Task: estimate the G0W0 with the Bethe-Salpeter equation (from r2SCAN) result for Ba2ZnSi2O7 [P-42_1m, tetragonal] (remark: estimated for the indirect exciton, with the direct one at 6.35 eV).
Answer: computed G0W0+BSE optical gap 5.98 eV

Task: estimate the r2SCAN+U result for CaLa2CrO6 (calcium lanthanum chromium oxide) [P-1, triclinic].
Answer: B/G 3.20, longitudinal sound velocity 5.90 km s⁻¹, transverse wave speed cT 2.77 km s⁻¹, mean sound speed 3.12 km s⁻¹, ΘD 394 K and minimum phonon thermal conductivity 1.1 W/(m K)